Cr$_{5}$NiTe$_{8}$ in P2/m, no. 10 by OFR2 (remark: another spin order may be lower) => total magnetic moment 16.76 μB per formula unit
Hf$_{3}$Co$_{3}$Ge$_{2}$Si in P$\bar{6}$2m, no. 189 by PBEsol (remark: doubtful) => total magnetic moment 0.37 μB per formula unit
K$_{2}$MnSe$_{2}$ in Ibam, no. 72 by r²SCAN (remark: not the ground state) => total magnetic moment 5.0 μB per formula unit
SrNdAlO$_{4}$ in I4mm, no. 107 by r²SCAN+rVV10 (remark: 4f moments left out) => total magnetic moment 0.00 μB per formula unit
SnHPO$_{3}$ in C2/m, no. 12 by r²SCAN => total magnetic moment 0.00 μB per formula unit
NbHf2VO8 in C222 by PBE+U (remark: another spin order may be lower) => total magnetic moment 2.00 μB per formula unit
Co$_{3}$OsGa in Cm, no. 8 by optPBE-vdW (remark: another spin order may be lower) => total magnetic moment 0.86 μB per formula unit
Li$_{3}$CrH$_{2}$O$_{2}$ in I4/mmm, no. 139 by r²SCAN => total magnetic moment 0.00 μB per formula unit
Ho$_{3}$GaS$_{6}$ in Cmc2$_{1}$, no. 36 by r²SCAN+rVV10 (remark: 4f moments left out) => total magnetic moment 0.00 μB per formula unit
SbTe2 in C2/m by r²SCAN+rVV10 => total magnetic moment 0.00 μB per formula unit
Sr$_{4}$Ga$_{6}$O$_{13}$ in I$\bar{4}$3m, no. 217 by PBEsol => total magnetic moment 0.00 μB per formula unit
Mn$_{5}$Fe in Cmmm, no. 65 by PBEsol (remark: doubtful) => total magnetic moment 0.27 μB per formula unit
SrBi$_{2}$O$_{6}$ in P$\bar{3}$1m, no. 162 by HSE06 => total magnetic moment 0.00 μB per formula unit
Ba4HfO6 in R-3c by r²SCANh => total magnetic moment 0.00 μB per formula unit
VFeN$_{2}$ in P$\bar{4}$m2, no. 115 by PBE (remark: another spin order may be lower) => total magnetic moment 0.70 μB per formula unit
VMnCoNi in Pmmm, no. 47 by r²SCAN (remark: doubtful: it relaxed to a cell whose proportions differ from the given one's by over 8%; another spin order may be lower) => total magnetic moment 2.82 μB per formula unit
Bi$_{2}$O$_{2}$(TeO$_{3}$) in P2$_{1}$, no. 4 by r²SCAN+D3 => total magnetic moment 0.00 μB per formula unit
MnFePtCo in P4mm, no. 99 by PBEsol (remark: another spin order may be lower) => total magnetic moment 8.72 μB per formula unit
MgZn$_{2}$N$_{2}$ in P$\bar{3}$m1, no. 164 by HSE06+D3 => total magnetic moment 0.00 μB per formula unit
LiV$_{3}$O$_{2}$N$_{2}$ in P6$_{3}$/mmc, no. 194 by r²SCAN => total magnetic moment 0.00 μB per formula unit
Sn$_{17}$Te$_{7}$S$_{24}$Cl$_{20}$ in P1, no. 1 by r²SCAN+rVV10 => total magnetic moment 0.00 μB per formula unit
Ni$_{3}$Ga in Pm$\bar{3}$m, no. 221 by PBE => total magnetic moment 0.79 μB per formula unit
Hf$_{2}$PTe$_{2}$ in R$\bar{3}$m, no. 166 by HSE06+D3 => total magnetic moment 0.00 μB per formula unit
Ag$_{2}$HgSiTe$_{4}$ in I$\bar{4}$2m, no. 121 by HSEsol => total magnetic moment 0.00 μB per formula unit
FeAl3N4 in P3m1 by r²SCAN => total magnetic moment 0.00 μB per formula unit
La$_{3}$Y$_{4}$Pd$_{3}$ in P6$_{3}$mc, no. 186 by PBE => total magnetic moment 0.57 μB per formula unit
full-Heusler Co$_{2}$MnSi by LDA => total magnetic moment 4.99 μB per formula unit
stannite-type Cu$_{2}$FeSnSe$_{4}$ by LDA => total magnetic moment 0.00 μB per formula unit
Ra2TiTcO6 in Fm-3m by r²SCAN+U => total magnetic moment 0.00 μB per formula unit
CoF$_{3}$ in R$\bar{3}$c, no. 167 by PBEsol (remark: other calculations of this phase find no net moment) => total magnetic moment 2.72 μB per formula unit
Sr2MnMoO6 in I4/m by r²SCAN+U => total magnetic moment 0.00 μB per formula unit
Heusler NbCo$_{2}$Sn by r²SCAN => total magnetic moment 2.99 μB per formula unit